First-principles data

At the HSE06 level, InAlTe<sub>2</sub> in I-42d shows a unit-cell volume of 547.9 Å³, a number of formula units Z of 4 and a volume per atom of 34.25 Å³.